First-principles data

Q: What does r2SCAN+U give for orthorhombic Ti4FeMgO10 (space group Amm2, #38)?
A: The net magnetic moment is 0.00 μB/formula unit.

Task: estimate the r²SCAN result for trigonal V2Be2MgO8 (space group P-3, #147).
Answer: magnetic moment per formula unit 0.00 μB

Q: What does vdW-DF-cx give for trigonal Al3NiCoIr (space group P3m1, #156)?
A: The total spin moment per formula unit is 0.00 μB.

Q: What does r²SCAN give for orthorhombic Ni4PdPtMn2 (space group Pmmm, #47) (remark: another spin order may be lower)?
A: The magnetic moment is 10.80 μB/formula unit.

Task: estimate the r2SCAN+rVV10 result for trigonal Bi2O2Se (space group P-3m1, #164).
Answer: net moment per formula unit 0.00 μB

Q: What does r²SCAN give for hexagonal BeOs3 (space group P63/mmc, #194)?
A: The net magnetic moment is 0.00 μB/formula unit.

Task: estimate the PBEsol result for InCdCrBr6 (space group P312) (remark: another spin order may be lower).
Answer: magnetic moment 3.00 μB per formula unit

Task: estimate the r2SCAN+rVV10 result for tetragonal Zn7RuSm16Sb32 (space group I-42m, #121) (remark: 4f moments left out; the magnetic order is undecided).
Answer: net moment 0.00 μB per formula unit

Q: What does LDA (VWN) give for tetragonal FeTa3 (space group P4/mmm, #123)?
A: The magnetic moment per formula unit is 0.39 μB.

Q: What does r²SCAN give for FeIn (space group P4/mmm)?
A: The total spin moment is 0.00 μB per formula unit.

Q: What does r²SCAN give for rhombohedral Co4LaCa (space group R3m, #160)?
A: The net magnetic moment is 4.94 μB per formula unit.

Task: estimate the r2SCAN+rVV10 result for VMoSe3Te (space group P3m1).
Answer: magnetic moment 1.01 μB/formula unit

Q: What does SCAN give for orthorhombic Co2Ge (space group Pnma, #62)?
A: The magnetic moment is 1.70 μB per formula unit.

Task: estimate the r2SCAN+rVV10 result for monoclinic Ag3Sb4Te8 (space group P2/m, #10).
Answer: net moment per formula unit 0.16 μB

Q: What does r²SCAN give for orthorhombic Ag5Co6Ir (space group Cmmm, #65) (remark: another spin order may be lower)?
A: The total spin moment per formula unit is 12.73 μB.

Q: What does revTPSS give for tetragonal Ga2Ta5Si (space group I4/mcm, #140)?
A: The net magnetic moment per formula unit is 0.00 μB.

Q: What does r²SCAN give for orthorhombic CrZnO4 (space group Cmcm, #63)?
A: The magnetic moment is 0.00 μB/formula unit.

Task: estimate the PBEsol result for tetragonal Au6MnTi (space group P4/mmm, #123) (remark: another spin order may be lower).
Answer: total spin moment per formula unit 5.72 μB

Q: What does r²SCAN give for tetragonal SnSiO4 (space group I41md, #109)?
A: The total magnetic moment is 0.00 μB per formula unit.

Task: estimate the r²SCAN result for orthorhombic Sc2SeS2 (space group Immm, #71).
Answer: total magnetic moment per formula unit 0.00 μB

Task: estimate the r2SCAN+rVV10 result for orthorhombic InLaSrSeS3 (space group Pnma, #62).
Answer: total magnetic moment per formula unit 0.00 μB

Q: What does r²SCAN give for tetragonal SnHfY (space group P4/nmm, #129)?
A: The magnetic moment is 0.07 μB/formula unit.

Q: What does r²SCAN give for monoclinic EuSnP2O8 (space group C2/m, #12)?
A: The total magnetic moment is 7.00 μB per formula unit.

Q: What does WC give for trigonal Mn2CaP2 (space group P-3m1, #164) (remark: other calculations of this phase find no net moment)?
A: The total magnetic moment is 3.35 μB per formula unit.

Task: estimate the PBE result for orthorhombic RuLuSi (space group Pnma, #62).
Answer: magnetic moment per formula unit 0.00 μB

Task: estimate the r²SCAN result for MnO(OH) (space group Cm).
Answer: net moment 0.00 μB/formula unit

Task: estimate the PBE result for cubic Ta5Te4S4 (space group F-43m, #216).
Answer: total spin moment per formula unit 3.00 μB

Q: What does HSE06 give for trigonal AlSiCN (space group P3m1, #156)?
A: The total spin moment is 0.00 μB/formula unit.

Task: estimate the r2SCAN+D3(BJ)-ATM result for Bi2CuO4 (space group P4/ncc) (remark: not the ground state).
Answer: magnetic moment 1.00 μB per formula unit

Task: estimate the r2SCAN+rVV10 result for ε-Ti2N (space group P42/mnm).
Answer: magnetic moment per formula unit 0.00 μB

Q: What does r2SCAN+rVV10 give for rhombohedral SnMgO3 (space group R3c, #161)?
A: The net moment is 0.00 μB/formula unit.

Q: What does r²SCAN give for TaNbCrMn (space group P4mm)?
A: The total spin moment is 0.71 μB per formula unit.